Formula	Symmetry	Functional	Result
CuPt-ordered In2PAs	-	SevenNet-l3i5 (machine-learned potential)	unit-cell volume (hexagonal axes) 336.4 Å³; number of atoms in the cell 12
beta-lead(II) oxide	Pbcm	rev-vdW-DF2	cell volume V 157.2 Å³; number of atoms in the cell 8; volume per atom 19.65 Å³
Cd2ZnHgSe4	Pc	Stillinger-Weber (force field)	unit cell volume 423.8 Å³; number of atoms in the cell 16
TiWSi4	Amm2	TPSS	unit cell volume (12 atoms) 165.5 Å³
YRu2Ga2C	P4/mmm	rMS-RPBEl	unit cell volume 91.98 Å³; number of formula units Z 1
TaNb3As2P2	Pmm2	r²SCAN	unit cell volume (8 atoms) 133.6 Å³
RuBi4I2	I4/m	r2SCAN+rVV10	unit cell volume (28 atoms) 959.0 Å³; volume per atom 34.25 Å³
Tl3InP2Sb2	C2	r²SCAN	cell volume (Z = 2) 506.7 Å³